Computed values

According to r2SCAN, static, by perturbation theory, WCu2Te4 in I-42m, No. 121 has a largest static d for like polarisations of 153.78 pm/V and a powder-averaged static d of 112.55 pm/V.